Calculated properties

- YCuSe$_2$ (space group P3m1): DFT (r2SCAN) bandgap (r2SCAN, SOC not included) 1.36 eV
- CdGaPS (space group R3m): DFT (r2SCAN) bandgap (r2SCAN, SOC not included) 1.68 eV
- CuSe$_3$I (space group R$\bar{3}$m): DFT (r2SCAN) bandgap (r2SCAN, SOC not included) 1.30 eV; vs observed: optical gap = 2.0 eV (single crystal, 298 K, approximate value, spectral reflectance)